Computed values

compound & space group & theory & result \\
\hline
Be3ZnS3Se & R3m & PET-MAD-S 1.6+D3(BJ) (machine-learned potential) & unit cell volume (hexagonal axes) 386.4 Å³; number of formula units Z 3 \\
Ba2TiO4 & Cmcm & r²SCAN+rVV10 & unit cell volume (28 atoms) 424.2 Å³ \\
NiHfSi & F-43m, #216 & DFT (PBEsol) & unit cell volume (12 atoms) 188.6 Å³ \\
Ru$_4$Ni$_{16}$Zr$_3$P$_6$ & Cm, #8 & DFT (PBEsol) & unit cell volume (58 atoms) 704.7 Å³ \\
AgPd$_2$Li$_3$ & P-3m1, #164 & r2SCAN meta-GGA & unit cell volume 87.18 Å³; number of atoms in the cell 6; volume per atom 14.53 Å³ \\
AgTiTeO6 & C2/c & r2SCAN meta-GGA & unit cell volume 446.4 Å³; number of formula units Z 4; volume per atom 12.40 Å³ \\
Hf$_2$PbBaO$_6$ & Imm2, #44 & BEEF-vdW & unit cell volume (20 atoms) 294.8 Å³ \\
Ga$_3$AlPt$_4$Ti$_4$Li$_4$ & I4mm, #107 & DFT (PBEsol) & unit cell volume (32 atoms) 471.8 Å³ \\
ScZrFeGe2 & C2/m & DFT (PBEsol) & unit cell volume 329.0 Å³; number of atoms in the cell 20 \\
C21H15ClO & Cc & r²SCAN+rVV10 & unit cell volume 1500 Å³; number of atoms in the cell 152; volume per atom 9.870 Å³ \\
Zr$_2$C & C2/m, #12 & HISS & unit cell volume (6 atoms) 102.9 Å³ \\
Al$_6$CoLa$_2$ & Fm-3m, #225 & DFT (PBE) & unit cell volume (36 atoms) 718.6 Å³ \\
CrB-type NbB & - & optB86b-vdW & unit cell volume 90.97 Å³; number of atoms in the cell 8 \\
Cr$_2$V$_2$NbTa & Imm2, #44 & r2SCAN meta-GGA & unit cell volume (12 atoms) 172.0 Å³ \\
SnGeF8 & C2/m & r²SCAN+rVV10 & unit cell volume 248.8 Å³; number of formula units Z 2 \\
NaLa2Th2Pa & P-3m1 & r2SCAN meta-GGA & unit cell volume (Z = 1) 197.3 Å³; volume per atom 32.88 Å³ \\
HfNiTe$_4$ & P-3m1, #164 & r²SCAN+rVV10 & unit cell volume (Z = 1) 159.6 Å³ \\
Cd4S2SeTe & P-4m2 & r2SCAN meta-GGA & unit cell volume 228.6 Å³; number of formula units Z 1 \\
BaPAs & P2$_1$/m, #11 & rev-vdW-DF2 & unit cell volume (6 atoms) 168.3 Å³ \\
Mg2Sn2S3Se & R-3m & r2SCAN meta-GGA & unit cell volume (hexagonal axes) 522.5 Å³; number of atoms in the cell 24 \\
PbGe$_3$Te$_4$ & Pm-3m, #221 & MACE-MPA-0 (machine-learned potential) & unit cell volume 236.1 Å³; number of atoms in the cell 8 \\
AlGa$_3$ & I4/mmm, #139 & AM05 & unit cell volume 136.5 Å³; number of atoms in the cell 8 \\
Sn$_2$CuAu & P-3m1, #164 & DFT (PBE) & unit cell volume 87.27 Å³; number of formula units Z 1 \\
Li$_2$BeBr$_4$ & I-42m, #121 & r²SCAN+SOC & unit cell volume (14 atoms) 368.4 Å³ \\
Cu$_3$Ag$_2$Pt & P2/m, #10 & HISS & unit cell volume 86.13 Å³; number of atoms in the cell 6 \\
CdSb$_2$ & Pna2$_1$, #33 & r2SCAN meta-GGA & unit cell volume 432.2 Å³; number of formula units Z 4 \\
ZnCdMg$_2$O$_4$ & P3m1, #156 & r2SCAN meta-GGA & unit cell volume (8 atoms) 102.9 Å³ \\
LaRuSi2 & Cmcm & r2SCAN meta-GGA & unit cell volume (Z = 4) 310.6 Å³; volume per atom 19.41 Å³ \\
ZrFe$_2$Ag$_2$O$_5$ & P6$_3$/mmc, #194 & r²SCAN+U & unit cell volume 261.2 Å³; number of formula units Z 2 \\
In$_3$P$_2$Sb & I-4m2, #119 & r2SCAN meta-GGA & unit cell volume (Z = 2) 344.0 Å³ \\
Pt$_3$Co & I4/mmm, #139 & PET-OMat-S (machine-learned potential) & unit cell volume 117.1 Å³; number of atoms in the cell 8 \\
AlAg$_4$Mg$_3$ & I4/mmm, #139 & r2SCAN meta-GGA & unit cell volume (16 atoms) 278.6 Å³ \\